[PBEsol] BiSbSi3S9 (P63) (remark: doubtful: the cell and its end members may not have kept one structure): enthalpy of mixing ΔH_mix from the P63/m end members Bi2Si3S9 and Sb2Si3S9 = 1.367 meV/atom